tetragonal UNiSb₂ (space group P4/nmm) | r²SCAN+SOC (remark: not the ground state) | average DOS within approximately ±0.2 eV of the Fermi level: 0.805 states/eV per atom | maximum site-projected spin moment: 2.082 μB | max. abs. orbital moment on a single atom: 1.230 μB
trigonal Rb₂MoF₆ (space group P3̄m1), on the lattice of Cs2MoF6 | PBEsol | average DOS within approximately ±0.2 eV of the Fermi level: 0.891 states/eV per atom | spin polarization near EF: 100 % | maximum site-projected spin moment: 1.672 μB
rhombohedral Sr₂CoGe (space group R3m), +1% uniaxial strain along [0001] | SG4 | average DOS within approximately ±0.2 eV of the Fermi level: 1.030 states/eV per atom | energy relative to the unstrained structure: 0.256 meV per atom | uniaxial stress (+ tensile, − compressive): 0.363 GPa
orthorhombic LuSi (space group Cmcm), on the lattice of HfSi | HISS | average DOS within approximately ±0.2 eV of the Fermi level: 0.393 states/eV per atom